[r²SCAN] WMo2Cr3 (Cmmm): W 5d partial density of states at the Fermi level per eV per W atom = 0.25, Mo 4d partial density of states at the Fermi level per eV per Mo atom = 0.32, Cr 3d partial density of states at the Fermi level per eV per Cr atom = 0.51
[r²SCAN] SrNiSn3 (Pmn21): Sr 4d partial density of states at the Fermi level per eV per Sr atom = 0.25, Ni 3d partial density of states at the Fermi level per eV per Ni atom = 0.29, Sn 5s partial density of states at the Fermi level per eV per Sn atom = 0.047, Sn 5p partial density of states at the Fermi level per eV per Sn atom = 0.33